triclinic Au2 Pd4 Ti3 in P-1 by r²SCAN → volume 15.6 Å³ per atom
orthorhombic Cu2 S3 Si1 in Cmc21 by r²SCAN → specific heat at 300 K 0.528 J/(g K)
alpha-tin monoselenide, nitrogen on the selenium site, in the growth regime where the defect forms most readily by r2SCAN+rVV10 with HSE06 band edges → formation energy with Fermi level at valence band top (charge +1) 3.09 eV, formation energy with Fermi level at valence band top (charge 0) 2.73 eV, formation energy with Fermi level at valence band top (charge -1) 2.73 eV
orthorhombic B4 Mg1 Os3 in Cmcm by r2SCAN + SOC (remark: The undoped crystal's own electrons and holes change the coefficient by 10 μV/K or more up to 10²¹ per cm³ at 300 K, up to 10²¹ at 600 K and up to 10²¹ at 900 K, and the second set's often at heavier doping and lower temperature too. Those values, of which some even have their sign reversed, hang on the overlap, and on giving electrons and holes the same relaxation time. r2SCAN can close a real gap. HSE06 gives these bands no gap) → undoped conductivity over relaxation time (c, 300 K) 380 ×10¹⁸ per Ω m s, undoped conductivity over relaxation time (c, 600 K) 360 ×10¹⁸ per Ω m s, undoped conductivity over relaxation time (c, 900 K) 340 ×10¹⁸ per Ω m s
Rb2BaSnSe4 in I-42m by r2SCAN + SOC → valence split off energy 0.17 eV, valence spin splitting 9 meV, valence spin splitting coefficient α 0.13 eV Å, conduction spin splitting 0.00 meV
monoclinic Eu1 Ge2 K1 O6 in C2/c by r²SCAN → magnetisation 0.47 T
(010)-oriented orthorhombic Mo2 Nb1 Tc1 U8 surface in Pmmm by r2SCAN+rVV10 → surface energy 2.59 J/m²
orthorhombic K1 O8 Sb1 V2 in Pnma by r²SCAN → mean on site force constant (K) 26 N/m, mean on site force constant (V) 803 N/m, mean on site force constant (Sb) 563 N/m, mean on site force constant (O) 265 N/m
Ba3Nb6Si4O26 in P-62m, electrons by r2SCAN + SOC → Seebeck coefficient at 900 K (doping 1e+18 per cm³) -710 μV/K, Seebeck coefficient at 900 K (doping 1e+19 per cm³) -512 μV/K, Seebeck coefficient at 900 K (doping 1e+20 per cm³) -313 μV/K, Seebeck coefficient at 900 K (doping 1e+21 per cm³) -122 μV/K
orthorhombic Cs2 P2 Sn1 in Ibam by r2SCAN+rVV10 → energy above hull 9 meV/atom, cohesive energy 2.95 eV/atom, density 4.05 g/cm³, formation energy with spin-orbit coupling -0.530 eV/atom
BaCaCuO3 in C2/m by r2SCAN+U → largest spin moment within a sphere 0.53 μB
Zn4TeSe3 in P-43m, electrons by HSE06 + SOC → highest power factor over relaxation time (300 K) 1.5 ×10¹⁰ W/(m K² s), highest power factor over relaxation time (600 K) 4.1 ×10¹⁰ W/(m K² s), highest power factor over relaxation time (900 K) 7.3 ×10¹⁰ W/(m K² s)
orthorhombic Be1 S2 Te1 Zn2 in Imm2 by BEEF-vdW → volume 21.3 Å³ per atom
(110)-oriented cubic ordered Ga0.25Al0.75P surface in P-43m, terminated by Al2P2 over GaAlP2, from the bulk band edges by HSE06 → surface ionization energy 6.07 eV
monoclinic F3 K1 O1 Te1 in P21 by r²SCAN (remark: without LO-TO splitting) → highest zone-center phonon 860 cm⁻¹
triclinic Bi10 Ca2 O17 in P1 by r2SCAN+rVV10 and r2SCAN (remark: signs depend on the cell's orientation) → piezoelectric stress coefficient (e21) 0.08 C/m², piezoelectric stress coefficient (e22) 0.40 C/m², piezoelectric stress coefficient (e23) 0.10 C/m², piezoelectric stress coefficient (e24) 0.05 C/m², piezoelectric stress coefficient (e25) -0.20 C/m², piezoelectric stress coefficient (e26) 0.56 C/m²